HfTi3N2 in P4mm was studied in PET-OMat-S (machine-learned potential), where its cell volume V equals 79.16 Å³ and its number of atoms in the cell equals 6. intermetallic SrMnSn2 in I4/mmm was studied in DFT (r2SCAN) (remark: not the ground state), where its cell volume (16 atoms) equals 464.4 Å³. cobalt rhodium hydride (CoRhH6) in R-3 was studied in DFT (r2SCAN), where its cell volume (hexagonal axes, Z = 3) equals 149.6 Å³. copper palladium oxide (Cu4PdO5) in P4_2/m was studied in hybrid DFT (HSE06), where its volume of the conventional unit cell equals 223.4 Å³ and its number of formula units Z equals 2. Within DFT (r2SCAN), copper cobalt oxide (Cu5Co3O8) in R-3m is found to have a unit-cell volume (hexagonal axes, 48 atoms) of 479.0 Å³. cobalt gallium oxide (CoGaO3) in P6_3/mmc was studied in MACE-MPA-0 (machine-learned potential), where its unit cell volume (10 atoms) equals 105.0 Å³. Within DFT (PBE), intermetallic Ta4Re5 in I4/mmm is found to have a volume of the conventional unit cell of 293.0 Å³, a number of formula units Z of 2 and a volume per atom of 16.28 Å³. brucite MgH2O2 was studied in PBE+D3(BJ), where its cell volume equals 39.83 Å³, its number of formula units Z equals 1 and its volume per atom equals 7.966 Å³. Within DFT (LDA), CuGe2P3 in Imm2 is found to have a volume of the conventional unit cell of 222.0 Å³, a number of formula units Z of 2 and a volume per atom of 18.50 Å³. Within DFT (PBEsol), GaNb4S8 in F-43m is found to have a unit-cell volume of 976.6 Å³ and a number of atoms in the cell of 52. Within DFT (LDA), D019 YAl3 in P63/mmc is found to have a unit cell volume (8 atoms) of 149.3 Å³. intermetallic La3AlTl3Sn2 in Cm was studied in DFT (PBEsol), where its conventional cell volume equals 511.8 Å³ and its number of formula units Z equals 2. ZnIn2GeN4 in I-42m was studied in DFT (LDA), where its cell volume equals 206.3 Å³, its number of atoms in the cell equals 16 and its volume per atom equals 12.89 Å³. Ge2PbSiN4 in I-4 was studied in DFT (r2SCAN), where its unit cell volume (Z = 2) equals 216.4 Å³ and its volume per atom equals 13.53 Å³. Within r2SCAN+U, lithium iron titanium oxide (Li4Fe2Ti2O9) in Cmmm is found to have a unit cell volume of 334.9 Å³ and a number of atoms in the cell of 34. K3Mg2NpS6 in C2/m was studied in DFT (r2SCAN), where its unit cell volume equals 571.2 Å³ and its number of atoms in the cell equals 24.